Calculated properties

crystal; symmetry; method; result
manganese(III) fluoride; P2₁/c; r2SCAN+U; magnetic moment 1.0 μB per atom
La₂Zn₅Ga₃; Ibam; r²SCAN; formation energy -0.5 eV per atom
Sr₂BiAlSe₅; Cmc2₁; HSE06; "theoretical least direct gap 2.58 eV; theoretical band gap with spin-orbit coupling 1.77 eV; theoretical least direct gap with spin-orbit coupling 2.00 eV"
VPdPt₂; P4/mmm; r²SCAN; "plasma frequency 4.33 eV; rms Fermi velocity 3.23 ×10⁵ m/s; resistivity times mean free path 9.91 ×10⁻¹⁶ Ω m²; lowest plasma frequency 4.31 eV; highest plasma frequency 4.35 eV; resistivity times mean free path along best axis 9.73 ×10⁻¹⁶ Ω m²"